F2Ru3Se5 (space group P21, no. 4) was studied in r2SCAN+rVV10, where its ΔE_f equals -0.86 eV/atom.

Sc8Te3 (space group C2/m, no. 12) was studied in r²SCAN, where its ΔE_f equals -0.76 eV/atom.

Within r²SCAN, CaF6Rb2Zn (space group Fm-3m, no. 225) is found to have a ΔE_f of -3.28 eV/atom.

Within PET-OMat-S (machine-learned potential), Fe5Ge (space group Cmmm) is found to have a ΔE_f of -0.05 eV/atom.